DFT results

r2SCAN predicts that CuGaO$_2$:Mg (N_Mg = 10^20.48 cm⁻³, T$_{growth}$ = 870 °C, anion share = 0.57, Cu share = 1) has a log10 of the compensating charge per cm³ of 14.15.